First-principles data

| formula | symmetry | method | result |
|---|---|---|---|
| monoclinic Al2WO5 | C2, no. 5 | r²SCAN | D_calc 6.95 g/cc; formation energy with respect to competing phases 66 meV/atom; E_coh per atom 6.47 eV/atom; N(EF) 0.05 per eV per atom |
| TaNSe | Pmmn | B3LYP | theoretical E_gap 1.18 eV |